Computed values

With r²SCAN, we obtain for ZnBeSe2 (space group Pmn2_1, orthorhombic) an elastic constant C44 of 53.7 GPa, an elastic constant C55 of 52.0 GPa and an elastic constant C66 of 27.2 GPa.
Calculations on Sr3Au4Al2 (space group C2/m, monoclinic) with r²SCAN yield an elastic constant C44 of 15.6 GPa, an elastic constant C55 of 19.5 GPa, an elastic constant C66 of 22.0 GPa, an elastic constant C15 of 2.8 GPa, an elastic constant C25 of -3.7 GPa and an elastic constant C35 of -3.3 GPa.
Calculations on La2(SeO3)3 (space group Pnma, orthorhombic) with r²SCAN yield an elastic constant C44 of 13.3 GPa, an elastic constant C55 of 35.8 GPa and an elastic constant C66 of 21.8 GPa.
Calculations on BaSr2Zn6Al3 (space group P4/mmm) with r²SCAN yield an elastic constant C11 of 95.2 GPa, an elastic constant C12 of 14.3 GPa, an elastic constant C13 of 29.2 GPa, an elastic constant C33 of 65.7 GPa, an elastic constant C44 of 36.7 GPa and an elastic constant C66 of 27.7 GPa.
With r2SCAN+rVV10, we obtain for talc-1A (Mg3Si4O10(OH)2) an elastic constant C44 of 25.1 GPa, an elastic constant C55 of 10.8 GPa, an elastic constant C66 of 88.3 GPa, an elastic constant C14 of -4.3 GPa, an elastic constant C15 of 3.0 GPa and an elastic constant C16 of 1.0 GPa.
With r²SCAN, we obtain for ZnInON (space group Pca2_1, orthorhombic) an elastic constant C11 of 202 GPa, an elastic constant C12 of 119 GPa, an elastic constant C13 of 92.3 GPa, an elastic constant C22 of 217 GPa, an elastic constant C23 of 101 GPa and an elastic constant C33 of 198 GPa.
Calculations on Mg3In4Sn (space group C2/m, monoclinic) with r²SCAN yield an elastic constant C44 of 13.8 GPa, an elastic constant C55 of 17.1 GPa, an elastic constant C66 of 6.1 GPa, an elastic constant C15 of 0.5 GPa, an elastic constant C25 of 3.3 GPa and an elastic constant C35 of -5.0 GPa.
Calculations on C12H16Br2CuN4O2 (space group P-1, triclinic) with r2SCAN+rVV10 yield an elastic constant C44 of 7.3 GPa, an elastic constant C55 of 5.5 GPa, an elastic constant C66 of 5.6 GPa, an elastic constant C14 of 2.3 GPa, an elastic constant C15 of -0.7 GPa and an elastic constant C16 of -0.1 GPa.
With r²SCAN, we obtain for SrPdGaSn (space group R3m, rhombohedral) an elastic constant C11 of 109 GPa, an elastic constant C12 of 51.5 GPa, an elastic constant C13 of 39.5 GPa, an elastic constant C33 of 74.5 GPa, an elastic constant C44 of 28.8 GPa and an elastic constant C14 of -4.6 GPa.
With r2SCAN+rVV10, we obtain for CuInZrTe2Se (space group Cmcm, orthorhombic) an elastic constant C11 of 85.9 GPa, an elastic constant C12 of 25.9 GPa, an elastic constant C13 of 15.3 GPa, an elastic constant C22 of 62.0 GPa, an elastic constant C23 of 17.4 GPa and an elastic constant C33 of 114 GPa.
Calculations on PbZn4SiTeO10 (space group Pnma, orthorhombic) with r²SCAN yield an elastic constant C44 of 47.7 GPa, an elastic constant C55 of 51.4 GPa and an elastic constant C66 of 51.4 GPa.
With r²SCAN, we obtain for Ba6PdAgAu2 (space group R3, rhombohedral) an elastic constant C11 of 28.1 GPa, an elastic constant C12 of 13.4 GPa, an elastic constant C13 of 14.0 GPa, an elastic constant C33 of 29.8 GPa, an elastic constant C44 of 10.6 GPa and an elastic constant C14 of -0.8 GPa.
With r²SCAN, we obtain for HoP5 (space group P2_1/m, monoclinic) an elastic constant C44 of 41.4 GPa, an elastic constant C55 of 45.9 GPa, an elastic constant C66 of 45.7 GPa, an elastic constant C15 of -16.2 GPa, an elastic constant C25 of 1.0 GPa and an elastic constant C35 of -14.1 GPa.
With r²SCAN, we obtain for CsNbO3 (space group P21/c) an elastic constant C46 of 2.9 GPa.
Calculations on graftonite Fe3(PO4)2 (space group P21/c) with r2SCAN+U yield an elastic constant C44 of 37.9 GPa, an elastic constant C55 of 34.4 GPa, an elastic constant C66 of 52.3 GPa, an elastic constant C15 of 8.7 GPa, an elastic constant C25 of -3.0 GPa and an elastic constant C35 of 7.7 GPa.
Calculations on Ti8InSb2 (space group C2/m, monoclinic) with r²SCAN yield an elastic constant C44 of 84.8 GPa, an elastic constant C55 of 39.2 GPa, an elastic constant C66 of 84.7 GPa, an elastic constant C15 of -2.9 GPa, an elastic constant C25 of 13.0 GPa and an elastic constant C35 of 4.6 GPa.
With r²SCAN, we obtain for Ba2P2O7 (space group P1, triclinic) an elastic constant C45 of -4.7 GPa, an elastic constant C46 of 0.3 GPa and an elastic constant C56 of 3.0 GPa.
Calculations on CaLaNi4In2 (space group Pmm2, orthorhombic) with r²SCAN yield an elastic constant C44 of 11.5 GPa, an elastic constant C55 of 43.5 GPa and an elastic constant C66 of 67.5 GPa.
Calculations on Ca8AsP5 (space group I-4, tetragonal) with r²SCAN yield an elastic constant C16 of -3.3 GPa.
With r²SCAN, we obtain for MnPdSi (space group P-62m, hexagonal) an elastic constant C11 of 239 GPa, an elastic constant C12 of 99.8 GPa, an elastic constant C13 of 107 GPa, an elastic constant C33 of 187 GPa and an elastic constant C44 of 80.0 GPa.
With r²SCAN, we obtain for TiNi2Cu (space group Pmmn, orthorhombic) an elastic constant C44 of 70.6 GPa, an elastic constant C55 of 47.7 GPa and an elastic constant C66 of 59.0 GPa.
With r²SCAN, we obtain for Mn7GeN2 (space group P4/mmm, tetragonal) an elastic constant C11 of 229 GPa, an elastic constant C12 of 59.7 GPa, an elastic constant C13 of 46.3 GPa, an elastic constant C33 of 216 GPa, an elastic constant C44 of 51.9 GPa and an elastic constant C66 of 58.0 GPa.
Calculations on Mo3Al2GeSi3 (space group C2, monoclinic) with r²SCAN yield an elastic constant C46 of -3.9 GPa.
Calculations on GaPO2S2 (space group C2) with r²SCAN yield an elastic constant C11 of 50.0 GPa, an elastic constant C12 of 34.0 GPa, an elastic constant C13 of 7.8 GPa, an elastic constant C22 of 66.4 GPa, an elastic constant C23 of 20.6 GPa and an elastic constant C33 of 59.9 GPa.